Computed values

Ba6PtAu in P-31c was studied in DFT-r2SCAN, where its V/N equals 52 Å3/atom.

TaTi on amorphous Al2O3 was studied in r²SCAN with HSE06 band edges (remark: a learned potential made the glass; doubtful), where its barrier height Φ_Bp equals 4.626 eV.

MnIrCoAl in P4/nmm (+1.6% uniaxial strain along [001]) was studied in DFT-PBEsol, where its net spin moment equals 1.0 μ_B/atom.

Within r²SCAN+rVV10, PdO2 in P-3m1 is found to have a V/N of 11 Å3/atom.

AgBiW2O8 in I-4 was studied in DFT-r2SCAN, where its electron mass m* in the basal (ab) plane equals 0.89 m_e and its conduction-band effective mass along c equals 26 m_e.

Within r²SCAN+U, Fe3TiSb2(PO4)6 in P1 is found to have an elastic constant C11 of 128 GPa, an elastic constant C12 of 30.3 GPa, an elastic constant C13 of 41.4 GPa, an elastic constant C22 of 123 GPa, an elastic constant C23 of 38.0 GPa and an elastic constant C33 of 85.6 GPa.

Ba2NpTiO6 in Fm-3m was studied in r²SCAN+U, where its nearest-neighbour Ti–O distance equals 1.98 Å, its nearest-neighbour Np–O distance equals 2.22 Å and its nearest-neighbour Ba–O distance equals 2.98 Å.

Within DFT-r2SCAN, Gd4Te7 in P-42m is found to have a V/N of 31 Å3/atom.

BaY2S4 in Pnma was studied in r²SCAN with the gap of HSE06, with independent particles, where its film extinction coefficient at 193 nm equals 1.28 and its film refractive index at 193 nm equals 2.60.

Within DFT-r2SCAN, Y3Cu4Si4 in Immm is found to have a nearest-neighbour spacing d(Si–Si) of 2.40 Å, a nearest-neighbour Cu–Si distance of 2.45 Å, a nearest-neighbour Y–Si distance of 2.92 Å and a nearest-neighbour Y–Cu distance of 2.94 Å.

NiSnAs in P2_1/c was studied in DFT-r2SCAN, where its volume-normalised absorption cross-section of a small spherical particle in water over 400–700 nm equals 8.9 μm²/μm³ and its volume-normalised absorption cross-section of a small spherical particle in water over 700–1350 nm equals 3.0 μm²/μm³.

ZrTiInN in P6_3mc was studied in DFT-r2SCAN, where its V/N equals 16 Å3/atom.